DFT results

IrSn (Pm-3m); PBE; calculated density: 14.49 g cm⁻³; ΔE vs. competing phases: 331 meV/atom; cohesion energy: 5.12 eV atom⁻¹; electronic DOS g(EF): 1.08 per eV per atom
ordered Ga0.5Al0.5ICl (C2); r²SCAN+D4; calculated density: 3.44 g cm⁻³
Rb2MnPdCl6 (P4/mmm); r²SCAN+U+rVV10; calculated density: 3.67 g cm⁻³; ΔE vs. competing phases: 13 meV/atom; electronic DOS g(EF): 0.08 per eV per atom
2H-WTe2; r²SCAN+rVV10; calculated density: 9.46 g cm⁻³; cohesion energy: 4.55 eV atom⁻¹; vs measured: WTe2 (Pmn21): density = 9.4 g/cm³
RbMoAs (P63/m); r2SCAN; calculated density: 4.68 g cm⁻³; cohesion energy: 3.43 eV atom⁻¹; electronic DOS g(EF): 0.00 per eV per atom
elpasolite Cs2AgInCl6; PBE; calculated density: 3.84 g cm⁻³; ΔE vs. competing phases: -4 meV/atom; cohesion energy: 2.91 eV atom⁻¹
OsV2O6 (P21); r2SCAN; calculated density: 7.14 g cm⁻³; cohesion energy: 5.95 eV atom⁻¹; electronic DOS g(EF): 0.239 per eV per atom
LiSrGaH6 (P-31c); r²SCAN+rVV10; calculated density: 2.78 g cm⁻³; ΔE vs. competing phases: 120 meV/atom; cohesion energy: 2.55 eV atom⁻¹
K2PtBr6 (P4/mnc); PBE; calculated density: 4.23 g cm⁻³; ΔE vs. competing phases: -74 meV/atom; cohesion energy: 2.73 eV atom⁻¹; vs measured: K2PtBr6 (Fm-3m): density = 4.66 g/cm³ (297 K)
K2NiF6 (Fm-3m); r2SCAN; calculated density: 3.21 g cm⁻³; cohesion energy: 3.79 eV atom⁻¹
Ti3ZnAl (Cmmm); r2SCAN; calculated density: 4.88 g cm⁻³; cohesion energy: 4.12 eV atom⁻¹; electronic DOS g(EF): 0.634 per eV per atom
CsAu2As (Pnma); r2SCAN; calculated density: 7.61 g cm⁻³; cohesion energy: 3.06 eV atom⁻¹
Cs3Sb7 (P21); r²SCAN+rVV10; calculated density: 4.66 g cm⁻³; ΔE vs. competing phases: 68 meV/atom; cohesion energy: 2.53 eV atom⁻¹
K4ZnP2 (R-3m); r2SCAN; calculated density: 1.97 g cm⁻³; cohesion energy: 2.19 eV atom⁻¹
KBi2CuS4 (Cmc21); r²SCAN+rVV10; calculated density: 5.58 g cm⁻³; ΔE vs. competing phases: 2 meV/atom; cohesion energy: 3.47 eV atom⁻¹
A15 Mo3Pt (Pm-3n); r2SCAN; calculated density: 12.95 g cm⁻³; ΔE vs. competing phases: 70 meV/atom; cohesion energy: 5.75 eV atom⁻¹; electronic DOS g(EF): 0.94 per eV per atom
Ti2O3 (C2/c); r²SCAN+U; calculated density: 4.46 g cm⁻³; vs measured: Ti2O3 (hexagonal, R-3c): density = 4.6 g/cm³ (theoretical density)
KBrF4 (I4/mcm); r2SCAN; calculated density: 3.08 g cm⁻³; ΔE vs. competing phases: -76 meV/atom; cohesion energy: 2.69 eV atom⁻¹
Cr2RuO6 (P42/mnm); r²SCAN+U; calculated density: 5.58 g cm⁻³; ΔE vs. competing phases: -11 meV/atom; electronic DOS g(EF): 0.16 per eV per atom
Li2ZrN2 (P-3m1); r2SCAN; calculated density: 4.37 g cm⁻³; cohesion energy: 5.00 eV atom⁻¹
ErPdSn (Pnma); PBE; calculated density: 9.90 g cm⁻³; ΔE vs. competing phases: 20 meV/atom; electronic DOS g(EF): 0.45 per eV per atom
Mo2O3 (Immm); r²SCAN+U; calculated density: 6.37 g cm⁻³
La2Th2TlSb3 (P4/mmm); r²SCAN+rVV10; calculated density: 8.17 g cm⁻³; cohesion energy: 5.05 eV atom⁻¹; electronic DOS g(EF): 0.365 per eV per atom
KCoO2 (P4/nmm); r²SCAN+rVV10; calculated density: 3.87 g cm⁻³; ΔE vs. competing phases: 23 meV/atom; cohesion energy: 4.40 eV atom⁻¹; vs measured: density = 3.65 g/cm³ (tetragonal, powder, directly measured, not X-ray density)